r²SCAN predicts that PdMg₃Ca (space group Cmmm) has an energy of formation of -0.38 eV/atom.
SevenNet-l3i5 (machine-learned potential) gives Cu₄AgIr₃ (space group Pmm2) an energy of formation of 0.20 eV/atom.